First-principles data

- Y3AlO (space group Pm-3m): r2SCAN meta-GGA bulk modulus 89 GPa
- LuRh2PtB (space group P4/mmm): DFT (PBEsol) bulk modulus 212 GPa
- Al₈LaMn₄ (space group #139): r2SCAN meta-GGA bulk modulus 88 GPa
- Ba₂IrRh₃Sn₄ (space group #115): r2SCAN meta-GGA bulk modulus 91 GPa
- zincblende CdSe: OFR2 bulk modulus 53 GPa [expt.: CdSe (P63mc): bulk modulus = 55 GPa]
- Ag₂Y₃ (space group #139): r2SCAN meta-GGA bulk modulus 62 GPa
- NaScTi6N8 (space group Fm-3m): r2SCAN meta-GGA bulk modulus 259 GPa
- Te₄TlY (space group #129): r²SCAN+rVV10 bulk modulus 44 GPa
- Nb3Ge (space group P4/mmm): r2SCAN meta-GGA bulk modulus 176 GPa
- AlTa₄W₃ (space group #47): MACE-MPA-0 (machine-learned potential) bulk modulus 253 GPa
- Al₂InSb₃ (space group #9): r²SCAN+rVV10 bulk modulus 54 GPa
- Hf2SiGe (space group Pmmm): PET-OMAD-S (machine-learned potential) bulk modulus 124 GPa